HSE06 gives CuF8Tl2 (C2/m) a max. abs. magnetic moment per Cu atom (within atomic spheres) of 0.82 μ_B.